| Formula | Symmetry | Functional | Result |
|---|---|---|---|
| As1 Ba1 Bi1 O1 Sr3 | I4mm | HSE06 hybrid DFT | crystallographic density Dx 5.364 g/cm^3; avg. NN distance rNN 2.880 angstrom; a-axis lattice constant 4.949 angstrom; lattice constant c 17.70 angstrom; mean nearest-neighbour distance of Sr 2.743 angstrom; mean nearest-neighbour distance of Ba 2.674 angstrom |
| lithium zinc rhenium oxide (Li₄ZnReO₆) | C2 | r2SCAN meta-GGA | energy above hull (E_hull) 56 meV per atom; cohesion energy 4.67 eV/atom; crystallographic density Dx 5.74 g/cm^3; formation enthalpy with spin-orbit coupling -1.972 eV/atom |
| sodium yttrium tin chloride (NaYSn₂Cl₈) | P2/m | r2SCAN+rVV10 | Vzz(Sn) -3.90 ×10²¹ V/m²; ηQ(Sn) 0.50 |
| stannite CuZn₂GaSe₄ | I-42m | r2SCAN meta-GGA | mean on-site interatomic force constant (IFC) for Cu 63 N/m; mean on-site interatomic force constant (IFC) for Zn 98 N/m; mean on-site interatomic force constant (IFC) for Ga 153 N/m; mean on-site interatomic force constant (IFC) for Se 144 N/m |